At the DFT-PBEsol level, Au9CdIn2 in P-3m1 shows a formation energy of -0.13 eV/atom.

According to DFT-r2SCAN, Mg2Pd5ZnSi2 in P4/mbm has a formation energy of -0.60 eV/atom.